Simulation summary

| Formula | Symmetry | Functional | Result |
|---|---|---|---|
| Mg4Y5Ca | P4/mmm | r²SCAN | convex hull distance ΔE_hull 30 meV/atom; crystal binding energy relative to isolated atoms 3.01 eV per atom; D(EF) 0.90 per eV per atom; bare linear specific-heat coefficient γb 21.3 mJ/(mol K²); mass density 3.25 g cm⁻³ |
| BaMnRhP2 | I-4m2 | PBEsol+DMFT | Sommerfeld coefficient γ 8.430 mJ/(mol K²) |
| Pt3Nb5 | Cmmm | r²SCAN | convex hull distance ΔE_hull 75 meV/atom; crystal binding energy relative to isolated atoms 6.66 eV per atom; D(EF) 0.70 per eV per atom; bare linear specific-heat coefficient γb 13.12 mJ/(mol K²); mass density 12.97 g cm⁻³; formation enthalpy with spin-orbit coupling -0.504 eV per atom |
| AuSbO4 | C2/c | r²SCAN | softest optical mode frequency at q = 0 (negative if unstable) 92.04 cm^-1; thermodynamic Grüneisen parameter γth at 300 K 0.355; heat capacity Cp at 300 K 110.88 J/(mol K); S at 298.15 K 121.38 J/(mol K) |